Computed values

[the RPA on two polymorphs] breyite (CaSiO3) [P-1]: RPA correction to the energy difference E − E_start = 0.0 meV per atom, ΔE_RPA relative to the initial structure = 0.0 meV per atom, decrease in energy relative to the starting polymorph on applying the RPA = 0.0 meV per atom